Task: estimate the r²SCAN+U result for YbFePoO6 [P-31c].
Answer: magnetic moment per formula unit 0.00 μB